First-principles data

According to r²SCAN, GaHfPt (#190) has an energy of formation of -1.04 eV per atom.

At the r²SCAN level, HfNiAu (I4mm) shows an energy of formation of -0.55 eV per atom.

According to SevenNet-l3i5 (machine-learned potential), Cu6LuO8 (#225) has an energy of formation of -1.10 eV per atom.

At the r²SCAN+U level, O6Pt2Ti (#62) shows an energy of formation of -1.52 eV per atom.

According to r²SCAN, CaN4Ti3 (#166) has an energy of formation of -1.78 eV per atom.

According to r²SCAN+rVV10, Ag2Rb2Se4Zr (#21) has an energy of formation of -1.12 eV per atom.

According to r²SCAN, KP2Ru2 (#139) has an energy of formation of -0.74 eV per atom.

According to GGA-PBEsol, InPS4 (#82) has an energy of formation of -0.38 eV per atom.

At the r²SCAN level, CuPdRh6 (#12) shows an energy of formation of 0.06 eV per atom.

At the r²SCAN+rVV10 level, AuBaPSr (#216) shows an energy of formation of -1.03 eV per atom.

At the r²SCAN+U level, GaO5PtY (#19) shows an energy of formation of -2.23 eV per atom.

According to r²SCAN, Ti2IrSi2 (P4/mbm) has an energy of formation of -0.97 eV per atom.

According to SevenNet-0 (machine-learned potential), AlLaO6Ru2 (#146) has an energy of formation of -1.95 eV per atom.

At the r²SCAN level, SbSeTh (#129) shows an energy of formation of -1.45 eV per atom.

At the vdW-DF-cx level, C2SbTi4Zn (#187) shows an energy of formation of -0.69 eV per atom.

At the PET-OMat-S (machine-learned potential) level, Hf4Mo3Nb4Ta (#107) shows an energy of formation of 0.00 eV per atom.